Computed values

Sr₂SiGeH₁₂ in #166, (0001)-plane biaxial strain: +1.2%; GGA-PBEsol; electron effective mass m*: 0.30 mₑ
Cd₃BeS₄ in #121, point defect Cdᵢ, at the allowed chemical potentials that minimize its formation energy; r²SCAN with HSE06 band edges; defect formation energy ΔH_D,q (q = +2, E_F = E_V): -0.98 eV
NaMnVCl₆ in #163; r²SCAN+U; nearest-neighbour bond length d(V–Cl): 2.40 Å; nearest-neighbour bond length d(Mn–Cl): 2.54 Å; nearest-neighbour bond length d(Na–Cl): 2.82 Å
niobium arsenide in #194; r²SCAN; Re ε_r at 633 nm wavelength: -1.7; dielectric loss factor ε″ at 633 nm wavelength: 19
Mg₅Ag₄Au in #123; r²SCAN; average volume of magnesium atoms by Bader partitioning: 6.2 Å3; average volume of silver atoms by Bader partitioning: 29.4 Å3; average volume of gold atoms by Bader partitioning: 30.6 Å3
Ba₂MgAu in #156; LDA; density of states within about 0.2 eV of the Fermi energy: 1.093 states/eV per atom
w-boron nitride, point defect Be_B; r²SCAN with HSE06 band edges (remark: further charges may be stable); (0/-) level relative to the valence band maximum: 0.35 eV; (0/-) level's depth below the conduction band minimum: 6.18 eV; vs lab value: BN (cubic (zincblende), F-43m): defect level above the valence band = 0.23 eV (single crystal, for Be, acceptor, activation energy from electrical properties); BN (cubic, F-43m): defect level above the valence band = 0.23 eV (for Be, acceptor, activation energy)
RhSnS in #14; HSE06 with spin–orbit coupling; intrinsic conductivity normalised by the relaxation time τ at 300 K: 0.00017 ×10¹⁸ per Ω m s; intrinsic conductivity normalised by the relaxation time τ at 600 K: 0.080 ×10¹⁸ per Ω m s; intrinsic conductivity normalised by the relaxation time τ at 900 K: 0.79 ×10¹⁸ per Ω m s
Ca₄Rh in #221; r²SCAN; average Bader charge of Ca: 0.92 e; average Bader charge of Rh: -3.68 e
KRb₃Al₄As₄O₂ in #1; GGA-PBEsol; formation energy: -1.14 eV per atom
K₃BiCl₆ in #14; r²SCAN+rVV10 shifted to the HSE06 gap; static refractive index n(0): 1.76; ion-clamped dielectric constant: 3.09; RI at 589 nm: 1.80; double refraction at long wavelengths: 0.007; refractive-index anisotropy at 589 nm: 0.008; Abbe number: 25
double perovskite Ba₂TmNbO₆, point defect Nb_Tm; HSE (remark: further charges may be stable; 4f levels left out); (2+/+) level relative to the valence band maximum: 3.98 eV; (2+/+) level's depth below the conduction band minimum: 0.52 eV; (+/-) level relative to the valence band maximum: 4.04 eV; (+/-) level's depth below the conduction band minimum: 0.45 eV
La₂YAl in #99; r²SCAN; number of electrons in occupied 3p states per Al atom: 2.1; centre of gravity of the occupied Al 3p states with respect to the Fermi energy: -1.63 eV
Ta₂CSb₂ in #166; r²SCAN+rVV10; Ta-site V_zz: -1.71 ×10²¹ V/m²; Ta quadrupolar asymmetry parameter η_Q: 0.00; Ta NQCC (absolute value): 131 MHz; highest Ta NQR frequency: 28.1 MHz; C-site V_zz: 0.00 ×10²¹ V/m²; Sb-site V_zz: -33.1 ×10²¹ V/m²
PtGe(001) deposited on LiCl(100); r²SCAN+rVV10; shortest interatomic distance across the interface: 2.82 Å; interface dipole Δ: 1.05 eV
Na₃MnRh₂S₆ in #12; r²SCAN; electron effective mass for density of states calculations: 11 mₑ; effective conduction band density of states (300 K): 9.7e+20 cm⁻³; ΔE to next CB (same spin): 0.74 eV; hole effective mass m_p*: 3.1 mₑ; density of states effective mass of holes: 4.2 mₑ; valence-band effective DOS at 300 K: 2.1e+20 cm⁻³
Ca3SiO4Cl2 in P21/c; r²SCAN shifted to the HSE06 gap; static refractive index n(0): 1.72; ion-clamped dielectric constant: 2.97; RI at 589 nm: 1.74; double refraction at long wavelengths: 0.011; refractive-index anisotropy at 589 nm: 0.012; Abbe number: 51
Ti₆TeS in #12, (2,2) superlattice; r²SCAN+SOC; average volume per atom: 16.7 Å3/atom
Sr₂YAlTe₅ in #36, point defect Mg_Y; HSE (remark: further charges may be stable); (+/-) level relative to the valence band maximum: 0.17 eV; (+/-) level's depth below the conduction band minimum: 1.59 eV
Y₃Ni₃Ga in #63; r²SCAN; 4d-projected local density of states at the Fermi level per eV per yttrium atom: 0.65; 3d-projected local density of states at the Fermi level per eV per nickel atom: 0.54; 4s-projected local density of states at the Fermi level per eV per gallium atom: 0.017; 4p-projected local density of states at the Fermi level per eV per gallium atom: 0.82
ScPt in #194; r²SCAN; average energy of a set of vacancies: 1.93 eV
double perovskite Cs₂AgInF₆ in #225; r²SCAN+rVV10; formation energy: -2.68 eV per atom
RhPdB in #43; r²SCAN; Fermi-level density of states: 0.42 per eV per atom
CrTiTe₄ in #10; r²SCAN+rVV10; exfoliation energy: 19.6 meV/Å²; exfoliation energy: 79 meV/atom; exfoliation energy from a more stable stacking: 21.4 meV/Å²; single-layer electronic density of states at the Fermi energy: 0.29 per eV per atom; work function of the layer: 5.32 eV